intermetallic BaZnGa₃ [I4̄m2] by r²SCAN => mean Bader charge (Ba) 1.20 e, mean Bader charge (Zn) -0.14 e, mean Bader charge (Ga) -0.35 e
YbNi2F8 [C2] by r2SCAN+U => mean Bader charge (Yb) 2.35 e, mean Bader charge (Ni) 1.63 e, mean Bader charge (F) -0.70 e
intermetallic SrPdGa [Pnma] by r²SCAN => mean Bader charge (Sr) 1.32 e, mean Bader charge (Pd) -1.13 e, mean Bader charge (Ga) -0.19 e
Sr2MgRuO6 [C2/m] by r²SCAN => mean Bader charge (Sr) 1.64 e, mean Bader charge (Mg) 1.76 e, mean Bader charge (Ru) 2.26 e, mean Bader charge (O) -1.22 e